| Compound | Space group | Functional | Result |
|---|---|---|---|
| monoclinic Cu₂CdGeTe₃S | No. 8 | r²SCAN+rVV10 | unit cell volume 412.6 Å³; number of atoms in the cell 16 |
| rhombohedral NaC₄N₃ | No. 167 | r2SCAN | unit-cell volume (hexagonal axes) 670.6 Å³; number of formula units Z 6 |
| cubic CoNi₂₁InSi₆ (cobalt nickel indium silicide) | No. 216 | PBE | unit-cell volume 1380 Å³; number of atoms in the cell 116; volume per atom 11.90 Å³ |
| Zn2Ga2N2SO | Pm | PBEsol | conventional cell volume (8 atoms) 106.4 Å³ |
| NiGe3 | R-3m | r2SCAN | unit cell volume (hexagonal axes, Z = 36) 2530 Å³; volume per atom 17.57 Å³ |
| rhombohedral LuInO₃ (lutetium indium oxide) | No. 148 | r2SCAN | cell volume (hexagonal axes, 30 atoms) 398.1 Å³ |
| tetragonal YGaN₂ (yttrium gallium nitride) | No. 123 | AM05 | unit-cell volume 49.82 Å³; number of atoms in the cell 4 |
| monoclinic CuO (copper oxide) | No. 14 | r²SCAN+U | cell volume V (Z = 12) 250.1 Å³; volume per atom 10.42 Å³ |
| Li2CdGeS4 | Pmn21 | PBE0 | cell volume (16 atoms) 341.1 Å³; volume per atom 21.32 Å³ |
| CaPt2GaSi | P4/nmm | SOGGA | conventional cell volume (10 atoms) 175.4 Å³ |
| trigonal Mg₄CdSe₅ (magnesium cadmium selenide) | No. 156 | r²SCAN+rVV10 | volume of the conventional unit cell 530.4 Å³; number of atoms in the cell 20 |
| cubic Co₂P (cobalt phosphide) | No. 225 | r2SCAN | unit cell volume 133.1 Å³; number of atoms in the cell 12 |